DFT results

Compound; Symmetry; Case; Theory; Remark; Result; expt.
trigonal WMoCo₈Al₂; P3m1; -; HSE06; doubtful; formation energy -0.07 eV per atom; -
tetragonal Sc₄MgRu; P4/mmm; -; r²SCAN; -; DOS at E_F 0.64 per eV per atom; -
rhombohedral ordered Hg₀.₅Zn₀.₅S; R3m; -; HSE06+D3; -; "calculated smallest direct band-gap energy E_g,dir 1.49 eV; calculated E_g^SOC 1.48 eV; crystal density 6.25 g cm⁻³; ΔE vs. competing phases 36 meV per atom"; -
monoclinic CsTeSe₃; P2₁/c; -; r2SCAN+rVV10 with HSE06 band edges; -; p-type Fermi-level pinning energy relative to the valence band maximum -0.65 eV; -
C49-titanium disilicide; -; -; r²SCAN; -; calculated energy band gap 0.00 eV; band gap = 0 eV (C49, metallic, no gap)
rhombohedral Sc₂SbS; R3̄m; on the lattice of Sc2BiS; SevenNet-l3i5 (machine-learned potential); -; "C44 26.59 GPa; Poisson's ratio (Voigt–Reuss–Hill average) 0.348; polycrystalline longitudinal sound velocity 5.054 km/s; transverse elastic wave velocity in the polycrystal 2.439 km/s; Debye temperature Θ_D from the average sound velocity 290.0 K"; -
epsilon-tantalum nitride; P6̄2m; -; r²SCAN; -; "Drude plasma frequency 3.2 eV; Fermi velocity v_F (rms) 0.75 ×10⁶ m/s; logarithmic moment ω_ln of the Eliashberg function 29 meV; Allen–Dynes root-mean-square phonon frequency ω_2 43 meV; EPC constant λ × second moment of the phonon energy ⟨ω²⟩ 220 meV²; phonon energy at 50% of the integrated e-ph coupling strength λ 24 meV"; -
trigonal EuCrOsO₆; P3̄1c; -; r²SCAN; -; atomic volume 12.6 A^3/atom; -
monoclinic LaMg₁₁Pd; C2/m; -; r²SCAN; -; "elastic shear modulus 26.7 GPa; modulus of elasticity in tension 67.1 GPa; Poisson's ratio 0.25; crystal density 2.88 g cm⁻³; bulk modulus 45.5 GPa; universal anisotropy index A^U 0.51"; -
rhombohedral ordered MgTe₀.₂₅Se₀.₇₅; R3m; Hᵢ center; r2SCAN+rVV10 with HSE06 band edges; further charges may be stable; "(1+/1−) defect level above the top of the valence band 0.91 eV; (1+/1−) defect level below the bottom of the conduction band 1.55 eV"; -
LaAuAs; P63/mmc; (11-20) surface, 8.8 Å film; PBEsol; -; near-Fermi-level density of states (DOS, window half-width ≈ 0.2 eV) 0.555 states/eV per atom; -
Ca8GaSn2; C2/m; -; r²SCAN; -; "V_zz(Ga) 3.27 ×10²¹ V/m²; gallium electric field gradient (EFG) asymmetry parameter 0.50; magnitude of the Ga quadrupole coupling constant 13.5 MHz; highest-frequency Ga NQR line 7.04 MHz; V_zz(Sn) 5.32 ×10²¹ V/m²; tin electric field gradient (EFG) asymmetry parameter 0.86"; -
Cs2ZnFe(CN)6; Fm-3m; -; r²SCAN; -; atomic volume 17.3 A^3/atom; -
PuI2; P63mc; -; r2SCAN+rVV10; -; distance between the nearest plutonium and iodine atoms 3.16 Å; -
Fm-3m LiCl(100) on F-43m CdS(100); -; -; r2SCAN+rVV10; -; "work of separation 0.296 J/m²; shortest distance across the interface 2.70 Å; interface dipole potential -0.0896 eV"; -
Ta4MoC4; I4/m; -; r2SCAN, at 300 K with vibrations; -; vibrationally corrected r²SCAN volume at 300 K 11.99 A^3/atom; -
orthorhombic Tl₂PtS₂; Pbam; -; r²SCAN; -; formation energy -0.46 eV per atom; -
KTl3Np2Te6; C2/m; -; r2SCAN+rVV10; -; electronic density of states N(E_F) with SO coupling 0.41 per eV per atom; -
SrCrAsO6; P312; at 300 K; r2SCAN+U; -; "wavenumber below which modes carry 50% of the heat in a polycrystal with 100 nm grains 77 cm-1; wavenumber below which modes carry 90% of the heat in a polycrystal with 100 nm grains 210 cm-1"; -
monoclinic CsUO₃Cl; P2₁/m; at 300 K; r²SCAN; -; "wavenumber below which modes carry 50% of the heat in a polycrystal with 100 nm grains 63 cm-1; wavenumber below which modes carry 90% of the heat in a polycrystal with 100 nm grains 488 cm-1"; -
TlCuPuS3; Cmcm; -; r²SCAN; -; "distance between the nearest copper and sulfur atoms 2.29 Å; distance between the nearest plutonium and sulfur atoms 2.70 Å; distance between the nearest thallium and sulfur atoms 3.26 Å"; -
triclinic Sr₃Si₂B₆O₁₆; P1̄; holes; r2SCAN + spin-orbit coupling; The holes are so heavy that they may hop rather than move in bands, which the calculation assumes; "Seebeck coefficient S at T = 600 K and doping concentration 1e+18 cm⁻³ 811 uV/K; Seebeck coefficient S at T = 600 K and doping concentration 1e+19 cm⁻³ 613 uV/K; Seebeck coefficient S at T = 600 K and doping concentration 1e+20 cm⁻³ 414 uV/K; Seebeck coefficient S at T = 600 K and doping concentration 1e+21 cm⁻³ 214 uV/K"; -
rhombohedral Mg₂PbMnO₆; R3; Sb_Pb center, 1 in 4; r2SCAN+rVV10; -; "calculated largest gap near E_F 1.405 eV; calculated HOMO-LUMO gap 0.000 eV"; -
cubic Bi₄Si₃O₁₂(110)/cubic In₂O₃(110) stack; -; -; r2SCAN+rVV10 with HSE06 band edges; -; VBM of Bi₄Si₃O₁₂ relative to In₂O₃ 0.78 eV; -